Simulation summary

We ran HSE06 with spin–orbit coupling on n-type carriers in tetragonal Na2Al(OH)4Cl (P4/nmm) and found that its highest power factor over relaxation time (300 K) is 2.8 ×10¹⁰ W/(m K² s), its highest power factor over relaxation time (600 K) is 7.9 ×10¹⁰ W/(m K² s) and its highest power factor over relaxation time (900 K) is 14 ×10¹⁰ W/(m K² s).
When n-type carriers in tetragonal Sr2CaBN3 (P4/mmm) is calculated with HSE06 with spin–orbit coupling, the highest power factor over relaxation time (300 K) is 2.6 ×10¹⁰ W/(m K² s), the highest power factor over relaxation time (600 K) is 7.0 ×10¹⁰ W/(m K² s) and the highest power factor over relaxation time (900 K) is 16 ×10¹⁰ W/(m K² s).
We ran HSE06 with spin–orbit coupling on hole carriers in monoclinic YAl3N4 (Cm) and found that its highest power factor over relaxation time (300 K) is 11 ×10¹⁰ W/(m K² s), its highest power factor over relaxation time (600 K) is 19 ×10¹⁰ W/(m K² s) and its highest power factor over relaxation time (900 K) is 26 ×10¹⁰ W/(m K² s).
When hole carriers in trigonal Ca3P6O6N8 (P-3) is calculated with r2SCAN with spin–orbit coupling, the highest power factor over relaxation time (300 K) is 9.3 ×10¹⁰ W/(m K² s), the highest power factor over relaxation time (600 K) is 18 ×10¹⁰ W/(m K² s) and the highest power factor over relaxation time (900 K) is 23 ×10¹⁰ W/(m K² s).